optPBE-vdW predicts that PdSe2 (P21/c) has a conventional cell volume of 140.5 Å³, a number of formula units Z of 2 and a volume per atom of 23.41 Å³. r²SCAN gives Ca2GaGeN (No. 11) a conventional cell volume of 202.3 Å³ and a number of atoms in the cell of 10. PET-MAD-S 1.6 (machine-learned potential) predicts that Al5AsSb4 (No. 160) has a conventional cell volume (hexagonal axes) of 845.6 Å³ and a number of formula units Z of 3. N12 predicts that InAlP2 (I-42d) has a conventional cell volume of 353.8 Å³ and a number of formula units Z of 4. r²SCAN+rVV10 predicts that Bi9Sb4As3 (No. 160) has a conventional cell volume (hexagonal axes, 48 atoms) of 1517 Å³. r²SCAN gives B1 lutetium monosulfide a conventional cell volume (Z = 4) of 154.0 Å³. r²SCAN+U gives CaLaFeMoO6 (No. 7) a conventional cell volume of 243.6 Å³ and a number of formula units Z of 2. r²SCAN gives Na2LaBiSe4 (No. 10) a conventional cell volume (8 atoms) of 221.2 Å³. r²SCAN predicts that HfTiS4 (No. 65) has a conventional cell volume of 253.0 Å³, a number of formula units Z of 2 and a volume per atom of 21.08 Å³. r²SCAN predicts that ZnGaPS (R3m) has a conventional cell volume (hexagonal axes) of 239.8 Å³ and a number of atoms in the cell of 12. r²SCAN predicts that AuScO2 (No. 166) has a conventional cell volume (hexagonal axes) of 165.6 Å³ and a number of atoms in the cell of 12. MACE-MPA-0 (machine-learned potential) gives Zr3Ti3CoSeS (P-6) a conventional cell volume of 151.4 Å³, a number of atoms in the cell of 9 and a volume per atom of 16.82 Å³. GGA-PBEsol gives W4RuIr3 (No. 42) a conventional cell volume (Z = 4) of 470.5 Å³. GGA-PBE gives InAlSe3 (No. 194) a conventional cell volume (Z = 2) of 250.5 Å³ and a volume per atom of 25.05 Å³. r²SCAN+SOC gives Y2PdGe2 (No. 127) a conventional cell volume of 206.2 Å³ and a number of atoms in the cell of 10. GGA-PBE gives TaNb4P5 (R-3m) a conventional cell volume (hexagonal axes) of 491.7 Å³, a number of atoms in the cell of 30 and a volume per atom of 16.39 Å³.